Calculated properties

compound & space group & case & functional & remark & result \\
\hline
indium & I4$_1$/acd, #142 & - & r2SCAN & - & width of hyperbolic range 0.00 eV; mean interband ε2 from 800 to 2500 nm 78 \\
Pt7In & Fm-3m & - & r2SCAN & - & elastic constant (C11) 302 GPa; elastic constant (C12) 215 GPa; elastic constant (C44) 65.1 GPa \\
Sr$_2$PdPtZn & Imm2, #44 & - & r2SCAN & - & colour CIELAB (L*) 73; colour CIELAB (a*) -3; colour CIELAB (b*) 3; colour CIELAB (C*) 4 \\
Sr$_2$Zn(BO$_3$)$_2$ & C2/m, #12 & - & r2SCAN & - & formation energy -2.77 eV per atom \\
CaCrAs$_2$ & R$\bar{3}$m, #166 & - & r2SCAN & - & mean Bader basin volume (Ca) 13.7 Å³; mean Bader basin volume (Cr) 11.8 Å³; mean Bader basin volume (As) 28.6 Å³ \\
RbAc2US6 & R3 & - & HSE06 & - & calculated band gap 2.65 eV \\
Bi$_2$In$_4$S$_9$ & P2$_1$/m, #11 & - & r²SCAN+rVV10 & - & electron density of states mass 0.65 m_e; effective density of conduction states at 300 K 1.3e+19 per cm³; distance to the next conduction band 0.11 eV; hole mass 1.8 m_e; hole density of states mass 3.1 m_e; effective density of valence states at 300 K 1.4e+20 per cm³ \\
AlAs(110)/cubic CdS(110) & - & - & r²SCAN+rVV10 & - & work of separation 1.62 J/m²; shortest distance across 2.30 Å; interface dipole 0.12 eV \\
MoCoB & Pnma & holes & r²SCAN with spin–orbit coupling & The undoped crystal's own electrons and holes change the coefficient by 10 μV/K or more up to 10²¹ per cm³ at 300 K, up to 10²¹ at 600 K and up to 10²¹ at 900 K, and the second set's often at heavier doping and lower temperature too. Those values hang on the overlap, and on giving electrons and holes the same relaxation time. r2SCAN can close a real gap. HSE06 gives these bands no gap & highest power factor over relaxation time (300 K) 2.7 ×10¹⁰ W/(m K² s); highest power factor over relaxation time (600 K) 3.4 ×10¹⁰ W/(m K² s); highest power factor over relaxation time (900 K) 2.1 ×10¹⁰ W/(m K² s) \\
Ca$_2$ScGaS$_5$ & Cmc2$_1$, #36 & conduction electrons & HSE06 with spin–orbit coupling & - & Seebeck coefficient at 600 K (doping 1e+18 per cm³) -543 μV/K; Seebeck coefficient at 600 K (doping 1e+19 per cm³) -346 μV/K; Seebeck coefficient at 600 K (doping 1e+20 per cm³) -164 μV/K; Seebeck coefficient at 600 K (doping 1e+21 per cm³) -44 μV/K \\
FeNi$_6$Sn & P$\bar{6}$m2, #187 & - & r2SCAN & - & nearest neighbours (Ni–Ni) 2.43 Å; nearest neighbours (Fe–Ni) 2.55 Å; nearest neighbours (Ni–Sn) 2.56 Å \\
Sr$_2$PtGa$_{10}$ & I4/mmm, #139 & - & r2SCAN & - & mean Bader charge (Sr) 1.37 e; mean Bader charge (Pt) -1.38 e; mean Bader charge (Ga) -0.13 e \\
Ca2Bi2Se5 & P-3m1 & interstitial Se, in the growth that favours it most & r²SCAN+rVV10 with HSE06 band edges & - & formation energy with Fermi level at valence band top (charge +2) 0.71 eV; formation energy with Fermi level at valence band top (charge +1) 1.32 eV; formation energy with Fermi level at valence band top (charge 0) 1.50 eV; formation energy with Fermi level at valence band top (charge -1) 3.55 eV; formation energy with Fermi level at valence band top (charge -2) 4.52 eV \\
Ba2PdTeO6 & C2/m & - & r²SCAN shifted to the HSE06 gap & - & refractive index at 589 nm (along b) 2.13; refractive index at 589 nm (at 3° from a) 2.18; refractive index at 589 nm (nearly perpendicular to the ab plane) 2.20 \\
Hf2SnSe6 & C2/m & - & rev-vdW-DF2 & - & volume 26.2 Å³ per atom \\
NiGaCrO4 & P4122 & - & r²SCAN+U and HSE06 & - & electronic permittivity 4.28; ionic permittivity 4.77; refractive index 2.07; birefringence 0.005; reflectance below the gap 0.121; electronic polarisability 8.82 Å³ per formula unit \\